Compound, Space group, Method, Real permittivity ε′ at 633 nm, Imaginary part of the dielectric function at 633 nm
LaYRh, P21/c, r2SCAN, -3.5, 16